Calculated properties

With r2SCAN+U, we obtain for RbMg4Mn6O15 [No. 229] a distance to the convex hull of 0.0 meV per atom, a DOS(EF) of 0.04 per eV per atom, a band-structure Sommerfeld coefficient γ_band of 2.9 mJ/(mol K²) and a density ρ of 4.39 g cm⁻³.